DFT results

r2SCAN meta-GGA gives Sn2Zn2Au4Ca3 in P-3m1 a N_3d(EF) of Ca in states/(eV·Ca atom) of 0.50, a N_5d(EF) of Au in states/(eV·Au atom) of 0.057, a N_3d(EF) of Zn in states/(eV·Zn atom) of 0.004, a N_5s(EF) of Sn in states/(eV·Sn atom) of 0.037 and a N_5p(EF) of Sn in states/(eV·Sn atom) of 0.67.